{"compound": "RuPt", "space_group": "Pm-3m", "method": "r²SCAN+SOC", "unit cell volume (2 atoms) [Å³]": 29.56}
{"compound": "C6H6BiCl4N3", "space_group": "P-1, triclinic", "method": "r²SCAN+rVV10", "unit cell volume (Z = 2) [Å³]": 581.2, "volume per atom [Å³]": 14.53}
{"compound": "Sn4RhCo", "space_group": "C2/c, monoclinic", "method": "DFT-r2SCAN", "unit cell volume [Å³]": 510.0, "number of formula units Z": 4, "volume per atom [Å³]": 21.25}
{"compound": "Ga7PdPr2", "space_group": "P-4m2, tetragonal", "method": "DFT-r2SCAN", "unit cell volume [Å³]": 195.2, "number of atoms in the cell": 10}
{"compound": "Sn2TiZrTe8", "space_group": "P2/m, monoclinic", "method": "PBE+D3(BJ)", "unit cell volume [Å³]": 352.0, "number of formula units Z": 1}
{"compound": "AlCr2V3", "space_group": "P4/mmm, tetragonal", "method": "DFT-r2SCAN", "unit cell volume [Å³]": 77.16, "number of formula units Z": 1}
{"compound": "TiHf3O8", "space_group": "P-4m2, tetragonal", "method": "DFT-PBE", "unit cell volume [Å³]": 133.2, "number of formula units Z": 1, "volume per atom [Å³]": 11.10}
{"compound": "Al8As7P", "space_group": "P3m1, trigonal", "method": "SevenNet-l3i5 (machine-learned potential)", "unit cell volume [Å³]": 369.8, "number of formula units Z": 1}
{"compound": "InSi2P", "space_group": "Pmn2_1, orthorhombic", "method": "r²SCAN+rVV10", "unit cell volume (8 atoms) [Å³]": 179.9}
{"compound": "Zr3TlC2", "space_group": "P63/mmc", "method": "DFT-r2SCAN", "unit cell volume [Å³]": 200.8, "number of atoms in the cell": 12}
{"compound": "Ir2TaMg", "space_group": "P4/mmm, tetragonal", "method": "HISS+SOC", "unit cell volume (4 atoms) [Å³]": 61.94}
{"compound": "NbTaS", "space_group": "P4/nmm, tetragonal", "method": "DFT (LDA)", "unit cell volume [Å³]": 96.30, "number of atoms in the cell": 6}
{"compound": "tin disulfide (SnS2)", "space_group": "I-42d, tetragonal", "method": "DFT-r2SCAN", "unit cell volume [Å³]": 346.6, "number of formula units Z": 4}
{"compound": "ThPuS2", "space_group": "R-3m", "method": "DFT-r2SCAN", "unit cell volume (hexagonal axes, 12 atoms) [Å³]": 274.7}
{"compound": "Au2Pd", "space_group": "Cmmm, orthorhombic", "method": "PET-OMat-S (machine-learned potential)", "unit cell volume (Z = 4) [Å³]": 203.8}
{"compound": "ZrNbN2", "space_group": "P-6m2, hexagonal", "method": "DFT-r2SCAN", "unit cell volume [Å³]": 45.18, "number of formula units Z": 1}